Q: What does r²SCAN+rVV10 give for amorphous Si<sub>0.75</sub>Mg<sub>0.25</sub>O<sub>x</sub> (remark: a learned potential made the glass; this method failed its lab check; its conductivities tend to be low)?
A: The Allen-Feldman thermal conductivity at 300 K is 0.979 W/(m K) and the thermal diffusivity at 300 K is 0.517 mm²/s.

Task: estimate the BEEF-vdW result for Ag2Nb(S2)(P2S6) (space group Pnma).
Answer: calculated band gap 1.7 eV

Task: estimate the r2SCAN meta-GGA result for an Al1 Ga1 O6 Te1(2 0 1) slab (space group P4<sub>2</sub>nm).
Answer: surface energy 1.6 J/m²

Q: What does r2SCAN meta-GGA give for Fe1 V1 W1 (space group P4/nmm)?
A: The interband ε2 (3 eV) is 25 and the interband ε2 (5 eV) is 13.

Task: estimate the r²SCAN with HSE06 band edges result for interstitial H in Ba2AgSi3 (space group Fddd) (in the growth that favours it most).
Answer: formation energy with Fermi level at valence band top (charge +1) 0.53 eV, formation energy with Fermi level at valence band top (charge 0) 0.69 eV and formation energy with Fermi level at valence band top (charge -1) 1.14 eV

Q: What does r2SCAN meta-GGA give for Co2 Sc1 Si2 Zr1 (space group Pmn2<sub>1</sub>)?
A: The volume is 15 Å³ per atom.

Task: estimate the r2SCAN meta-GGA result for Au2 Gd1 In3 Pt1 Y2 (space group Amm2).
Answer: plasma frequency 3.10 eV, rms Fermi velocity 4.31 ×10⁵ m/s, resistivity times mean free path 23.9 ×10⁻¹⁶ Ω m², lowest plasma frequency 2.39 eV, highest plasma frequency 4.18 eV and resistivity times mean free path along best axis 13.4 ×10⁻¹⁶ Ω m²

Q: What does r2SCAN meta-GGA give for Al1 Ni5 Sb1 (space group P4/mmm)?
A: The formation energy is -0.3 eV per atom.

Task: estimate the r²SCAN+rVV10 result for K1 Na1 Te1 (space group Pnma).
Answer: quadrupole coupling size (Na) 0.498 MHz, highest NQR line (Na) 0.250 MHz, field gradient Vzz (Te) 3.02 ×10²¹ V/m² and field gradient's asymmetry (Te) 0.76

Task: estimate the r2SCAN meta-GGA result for Ga3 Hf2 Ni1 (space group Cm) (remark: metallic, and in good metals electrons carry most of the heat).
Answer: bulk over shear modulus 1.85, longitudinal sound speed 4.76 km/s, transverse sound speed 2.66 km/s, mean sound speed 2.97 km/s, Debye temperature 350 K and minimum lattice thermal conductivity 0.88 W/(m K)

Q: What does r2SCAN meta-GGA give for ScNi2RuB (space group P4/mmm)?
A: The colour CIELAB (L*) is 80, the colour CIELAB (a*) is 0.00, the colour CIELAB (b*) is 6 and the colour CIELAB (C*) is 6.

Task: estimate the r²SCAN+rVV10 result for Fm-3m MgSe(100) on Fm-3m PbS(100).
Answer: work of separation 0.40 J/m², shortest distance across 2.60 Å and interface dipole 0.42 eV